Simulation summary

## Cu4CdSi2S7 [Cc], (10-1) surface
DFT-r2SCAN results
specific surface energy: 0.49 J/m^2